[DFT (r2SCAN)] Zr3Ru5B2 [P4/mbm]: plasma frequency = 3.46 eV, rms Fermi velocity = 3.56 ×10⁵ m/s, resistivity times mean free path = 15.9 ×10⁻¹⁶ Ω m², lowest plasma frequency = 3.32 eV, highest plasma frequency = 3.74 eV, resistivity times mean free path along best axis = 13.0 ×10⁻¹⁶ Ω m²
[hybrid DFT (HSE06)] CdCoF5 [Immm]: volume = 14.4 Å³/atom
[r2SCAN+U] Ba7PbMn6O20 [Cm] (remark: the magnetic order is undecided): net magnetic moment = 0.00 μB/atom
[DFT (r2SCAN)] CoMnO3 [R-3]: largest atomic moment = 2.47 μB, magnetisation = 0.00 T, lead of parallel spins over the best other order = -110 meV per magnetic atom; vs expt.: saturation magnetisation = 0.161 T (ilmenite, 298 K)
[r2SCAN+SOC] HfTi7N4 [Imm2], neutral vacancy on the N sublattice (V_{N}) (site 3 of 3), 36-atom cell, from the pure elements (remark: doubtful: it includes the strain energy of another functional's geometry): formation energy = 4.47 eV
[DFT-PBEsol] Ce2CoNiN [P4/mmm]: density of states within about 0.2 eV of the Fermi level = 2.023 states/eV per atom, spin polarisation near the Fermi level = 8.65 %, shear modulus (Hill average) = 28.79 GPa, Young's modulus (Hill average) = 80.21 GPa, elastic constant C11 = 189.7 GPa, elastic constant C12 = 73.17 GPa
[DFT-PBEsol] Ca2Zn2Al [Immm] (remark: without LO-TO splitting): highest zone-center phonon frequency = 284 cm-1
[DFT (r2SCAN)] AgInSnS4 [Imma]: energy above hull = 0.0 meV/atom, cohesive energy = 3.47 eV/atom, density = 4.92 g/cm³, formation energy with spin-orbit coupling = -0.558 eV/atom; vs expt.: AgInSnS4 (cubic, Fd-3m): density = 4.91 g/cm³
[r2SCAN+rVV10] La3AlO [Pm-3m], (111) surface, ending in half a plane of O over La3Al: tensile surface stress averaged over directions = 0.6 N/m
[hybrid DFT (HSE06)] alpha-Co2Si: calculated band gap = 0.00 eV; vs expt.: band gap = 0 eV (metallic, no gap)
[HSE06, on the structure from r2SCAN, of the electrons alone, at long wavelengths] FER-type zeolite SiO2 [Immm]: birefringence in HSE06 = 0.032, refractive index in HSE06 = 1.362; vs expt.: SiO2 (phase not stated): refractive index = 1.55 (average index); SiO2 (quartz, P3121): size of the birefringence = 0.009 (approximate value)
[RPA+ on r2SCAN's orbitals] β-Ga2O3, Sn_{i} migration, 2+ charge state (remark: this method missed its lab check): migration barrier (along [0 1 0]) = 1.13 eV
[DFT (r2SCAN)] Ba2Zn3 [Immm]: volume = 29.8 Å³/atom
[DFT (r2SCAN)] PaCoP [P-3m1]: volume = 16.4 Å³/atom
[hybrid DFT (HSE06)] TaPd [P4/nmm] (remark: doubtful: it includes the strain energy of another functional's geometry): formation energy = -0.50 eV/atom
[DFT (r2SCAN)] Ta3Nb2W [Imma]: interband ε2 (0.5 eV) = 65, interband ε2 (0.75 eV) = 21, interband ε2 (1 eV) = 10, interband ε2 (1.25 eV) = 9.1, interband ε2 (1.5 eV) = 11, interband ε2 (2 eV) = 13
[r2SCAN with HSE06 band edges] SnCuEr3S7 [P63], erbium on the copper site, Δμ at the growth limit of lowest defect ΔH_f: formation energy with Fermi level at valence band top (charge +2) = -0.61 eV, formation energy with Fermi level at valence band top (charge 0) = 3.19 eV
[r2SCAN shifted to the HSE06 gap] Ba2PuO2(PO4)2 [C2/m]: refractive index at long wavelengths = 1.77, electronic permittivity = 3.13, refractive index at 589 nm = 1.81, birefringence at long wavelengths = 0.098, birefringence at 589 nm = 0.090, Abbe number = 22
[DFT (r2SCAN)] Ba8PdAg2Au [P2/m]: formation energy = -0.32 eV/atom
[a calculation of Ce³⁺'s light (r2SCAN+U ΔSCF and a learned potential's force constants)] La2LuMgSi2O9F [P1]: width of each of Ce³⁺'s two emission bands at 300 K = 214 meV
[r2SCAN+U and HSE06] MnScInF6 [P312]: strongest infrared line = 333 cm-1, strongest infrared line's intensity = 872 km/mol, total infrared intensity = 2977 km/mol, highest polar longitudinal frequency = 540 cm-1
[revPBE] B3 AlP: longitudinal speed of sound = 7.91 km/s, transverse speed of sound = 4.54 km/s, Debye temperature = 538 K; vs expt.: Debye temperature = 687 K (300 K)
[DFT (r2SCAN)] HfNiSb [F-43m]: states at Fermi level with spin-orbit coupling = 0.50 per eV per atom
[DFT (r2SCAN)] La4YSn3 [I4/mcm]: bulk modulus = 50 GPa